Formula, Symmetry, Functional, Spin polarisation of current [%]
Am1 Li1 O3 Rb1, Cmcm, DFT (r2SCAN), 100